First-principles data

Crystal, Symmetry, Method, Result
Rb4Nb2Si8O23, P-1, DFT (r2SCAN), elastic modulus c24 -12.8 GPa; elastic modulus c25 0.5 GPa; elastic modulus c26 -5.6 GPa; elastic modulus c34 5.0 GPa; elastic modulus c35 1.0 GPa; elastic modulus c36 11.2 GPa
fibrous red elemental phosphorus, P-1, r²SCAN+rVV10, elastic modulus c45 -0.2 GPa; elastic modulus c46 1.7 GPa; elastic modulus c56 3.7 GPa